Computed values

Al1 As2 B3 N2 in R3m by GFN1-xTB (tight binding) => unit cell volume (hexagonal axes) 264.5 Å³, number of atoms in the cell 24